Calculated properties

C2TiV (R-3m) / the RPA on formation and cohesion (on PBEsol's orbitals) / cohesive energy in the random-phase approximation 6.55 eV atom⁻¹